DFT results

1. SrY2Ni9 in R-3m: DFT (r2SCAN) smallest nickel–nickel separation d_min 2.44 Å, shortest Y–Ni distance 2.85 Å, shortest Sr–Ni distance 2.89 Å
2. Cs₂Pr₂ZrSe₆ in No. 12: r2SCAN+rVV10 shortest Zr–Se distance 2.73 Å, shortest Pr–Se distance 2.97 Å, shortest Cs–Se distance 3.56 Å
3. KS₂AtO₈ in No. 12: DFT (r2SCAN) shortest S–O distance 1.44 Å, shortest At–O distance 2.22 Å, shortest K–O distance 2.69 Å
4. LaCoZn in No. 189: DFT (r2SCAN) shortest Co–Zn distance 2.56 Å, shortest La–Co distance 2.93 Å
5. TlCdUCl₆ in No. 163: r2SCAN+U shortest Cd–Cl distance 2.65 Å, shortest U–Cl distance 2.78 Å, shortest Tl–Cl distance 3.22 Å
6. LaRh2Al2 in P4/nmm: DFT (r2SCAN) shortest Rh–Al distance 2.46 Å, shortest La–Rh distance 3.25 Å
7. VPd₃Au₁₂ in No. 123: DFT (r2SCAN) smallest gold–gold separation d_min 2.87 Å, shortest Pd–Au distance 2.87 Å, shortest V–Au distance 2.87 Å
8. Na₅ReN₄ in No. 59: DFT (r2SCAN) shortest Re–N distance 1.83 Å, shortest Na–N distance 2.38 Å
9. La7In in Fm-3m: DFT (r2SCAN) shortest La–In distance 3.64 Å, smallest lanthanum–lanthanum separation d_min 3.64 Å
10. In₂HfS₃ in No. 11: r2SCAN+rVV10 shortest Hf–S distance 2.49 Å, shortest In–S distance 2.75 Å
11. pyrite iridium dioxide: DFT (r2SCAN) shortest Ir–O distance 2.00 Å
12. AgNiF₄ in No. 65: r2SCAN+U shortest Ni–F distance 1.92 Å, shortest Ag–F distance 2.11 Å
13. RaGaSiH in P3m1: DFT (r2SCAN) shortest Ga–H distance 1.72 Å, shortest Ga–Si distance 2.54 Å, shortest Ra–H distance 2.62 Å
14. Rb₃Bi₃US₈ in No. 166: r2SCAN+rVV10 shortest U–S distance 2.73 Å, shortest Bi–S distance 2.83 Å, shortest Rb–S distance 3.30 Å
15. Sn2Se2S in Cmc21: r2SCAN+rVV10 shortest Sn–S distance 2.70 Å, shortest Sn–Se distance 2.76 Å
16. Th₂TiN₄ in No. 64: DFT (r2SCAN) shortest Ti–N distance 1.99 Å, shortest Th–N distance 2.33 Å
17. RbK₃Tl₄Cl₈ in No. 166: r2SCAN+rVV10 shortest K–Cl distance 3.13 Å, shortest Tl–Cl distance 3.16 Å, shortest Rb–Cl distance 3.19 Å
18. Ac₂O(CN₂)₂ in No. 15: DFT (r2SCAN) shortest C–N distance 1.23 Å, shortest Ac–O distance 2.50 Å
19. LaMgPd₂Al in No. 129: DFT (r2SCAN) shortest Pd–Al distance 2.51 Å, shortest Mg–Pd distance 2.75 Å, shortest La–Pd distance 3.31 Å
20. FeNbTe₂ in No. 53: r2SCAN+rVV10 smallest iron–iron separation d_min 2.41 Å, shortest Fe–Te distance 2.61 Å, shortest Fe–Nb distance 2.67 Å
21. Y₅Co₂Rh in No. 140: DFT (r2SCAN) smallest cobalt–cobalt separation d_min 2.18 Å, shortest Y–Co distance 2.88 Å, shortest Y–Rh distance 3.04 Å
22. Na₃Np₂MoN₆ in No. 12: DFT (r2SCAN) shortest Mo–N distance 2.15 Å, shortest Np–N distance 2.22 Å, shortest Na–N distance 2.53 Å
23. Ca₃ZnIn₃Ge₂ in No. 189: DFT (r2SCAN) shortest In–Ge distance 2.84 Å, shortest Zn–In distance 2.89 Å, shortest Ca–Zn distance 3.08 Å
24. Sn₅AsTe₄ in No. 139: r2SCAN+rVV10 shortest Sn–As distance 2.82 Å, shortest Sn–Te distance 3.10 Å